Q: What does HSE06, with the vacuum from r²SCAN+rVV10 give for SrInS2F(001) surface [Pmmn]?
A: The surface ionisation energy (IE) of the most stable crystal face calculated with HSE06 is 6.82 eV and the depth of the HSE06 conduction band minimum below the vacuum level is 5.04 eV.